With DFT-PBEsol, we obtain for ThHf2Fe9 in R-3m an average phonon-limited current spin polarization of 22 %, a largest phonon-limited transport spin polarisation along any direction of 22 %, an unsigned mean current spin polarisation with phonon scattering alone of 22 % and a phonon-limited resistivity along the most conductive direction at 300 K of 50.40 μΩ-cm.